Simulation summary

| crystal | space group | method | result |
|---|---|---|---|
| Al₂O₉SbSr₃ | P3̄m1 | r2SCAN meta-GGA | E_hull 37 meV/atom; cohesive energy 5.52 eV/atom; density of states at the Fermi level 0.23 per eV per atom; bare electronic specific heat coefficient γ 8.1 mJ/(mol K²); density ρ 5.60 g/cm3; formation energy per atom including spin-orbit coupling -2.803 eV/atom |
| Mn3NiIr4 | Pmmm | r2SCAN meta-GGA | E_hull 15 meV/atom; cohesive energy 5.70 eV/atom; density of states at the Fermi level 0.58 per eV per atom; bare electronic specific heat coefficient γ 10.88 mJ/(mol K²); density ρ 15.53 g/cm3; formation energy per atom including spin-orbit coupling -0.348 eV/atom |
| CoPt₂Rh₉ | P4/mmm | r2SCAN meta-GGA | E_hull 32 meV/atom; cohesive energy 5.43 eV/atom; density of states at the Fermi level 1.19 per eV per atom; bare electronic specific heat coefficient γ 33.7 mJ/(mol K²); density ρ 13.76 g/cm3; formation energy per atom including spin-orbit coupling -0.010 eV/atom |
| Y5Zr3N8 | R-3m | r2SCAN meta-GGA | E_hull 4 meV/atom; cohesive energy 6.72 eV/atom; density of states at the Fermi level 0.21 per eV per atom; bare electronic specific heat coefficient γ 8.2 mJ/(mol K²); density ρ 6.39 g/cm3 |